| crystal | symmetry | method | result | measured |
|---|---|---|---|---|
| La₃Cs₃Sb₄ | I4̄3d, cubic | r2SCAN+rVV10 | crystallographic density Dx 5.17 g/cm^3; E_hull (compound itself excluded from the hull) 463 meV per atom; cohesive energy 3.30 eV/atom | - |
| Li2AuGa | F-43m | r²SCAN | crystallographic density Dx 7.93 g/cm^3; E_hull (compound itself excluded from the hull) -27 meV per atom; cohesive energy 2.88 eV/atom; density of states at the Fermi level 0.28 per eV per atom | - |
| SnBi₂Se₄ | P3m1, trigonal | r2SCAN+rVV10 | crystallographic density Dx 6.87 g/cm^3; E_hull (compound itself excluded from the hull) 35 meV per atom; cohesive energy 3.18 eV/atom | - |
| Na₁₁Te₄F₃ | I4̄m2, tetragonal | r²SCAN | crystallographic density Dx 3.42 g/cm^3; cohesive energy 3.02 eV/atom | - |
| MnBeMgO₄ | Pnma, orthorhombic | r2SCAN+U | crystallographic density Dx 3.95 g/cm^3 | - |
| LaBe3As3 | P63/mmc | r2SCAN+rVV10 | crystallographic density Dx 4.95 g/cm^3; E_hull (compound itself excluded from the hull) 108 meV per atom; cohesive energy 4.16 eV/atom; density of states at the Fermi level 0.04 per eV per atom | - |
| TaBa₂O₃N | I4mm, tetragonal | r2SCAN+rVV10 | crystallographic density Dx 7.59 g/cm^3; E_hull (compound itself excluded from the hull) 81 meV per atom; cohesive energy 6.47 eV/atom | - |
| HfLu₂O₄S | Cmc2₁, orthorhombic | r²SCAN | crystallographic density Dx 9.41 g/cm^3; cohesive energy 7.22 eV/atom | - |
| Ta₅Si₃N | P6₃/mcm, hexagonal | GGA-PBE | crystallographic density Dx 12.73 g/cm^3; E_hull (compound itself excluded from the hull) 32 meV per atom; cohesive energy 7.31 eV/atom; density of states at the Fermi level 0.36 per eV per atom | - |
| SbAl | I41/amd | GGA-PBEsol | crystallographic density Dx 5.530 g/cm^3; average distance from each atom to its closest neighbor 2.877 Å; cell length a 4.068 Å; c-axis lattice parameter 10.79 Å; average Sb-site bond length (12 nearest neighbors) 3.212 Å | SbAl (sphalerite, F-43m): density = 4.218 g/cm³ |
| BiCuSr | P6₃/mmc, hexagonal | r²SCAN | crystallographic density Dx 7.20 g/cm^3; E_hull (compound itself excluded from the hull) 36 meV per atom; cohesive energy 3.30 eV/atom; density of states at the Fermi level 0.01 per eV per atom | - |
| Sc2PdAl3 | P63/mmc | r²SCAN | crystallographic density Dx 4.40 g/cm^3; E_hull (compound itself excluded from the hull) -12 meV per atom; cohesive energy 4.56 eV/atom; density of states at the Fermi level 0.61 per eV per atom | - |
| PdSiS | Pca2₁, orthorhombic | r²SCAN | crystallographic density Dx 5.61 g/cm^3; E_hull (compound itself excluded from the hull) 154 meV per atom; cohesive energy 4.47 eV/atom | - |
| (H₃O)Cl·H₂O | P2₁, monoclinic | r2SCAN+rVV10 | crystallographic density Dx 1.45 g/cm^3; E_hull (compound itself excluded from the hull) 18 meV per atom; cohesive energy 3.33 eV/atom | HCl(H2O)2 (solid, P21/c): density = 1.46 g/cm³ |
| Li3NiNCl | Pmmm | r²SCAN | crystallographic density Dx 2.29 g/cm^3; E_hull (compound itself excluded from the hull) 121 meV per atom; cohesive energy 3.41 eV/atom; density of states at the Fermi level 0.20 per eV per atom | - |
| bismuth sulfide bromide | Pnma, orthorhombic | r²SCAN | crystallographic density Dx 6.16 g/cm^3; E_hull (compound itself excluded from the hull) -29 meV per atom; cohesive energy 2.83 eV/atom | density = 6.83 g/cm³ (298 K, X-ray) |